Computed values

Task: estimate the r²SCAN result for LuThSi2 (C2/c).
Answer: conventional cell volume 714.6 Å³ and number of atoms in the cell 32

Q: What does PET-MAD-S 1.6 (machine-learned potential) give for Ba2ZrTiO6 (Amm2)?
A: The conventional cell volume is 281.3 Å³ and the number of atoms in the cell is 20.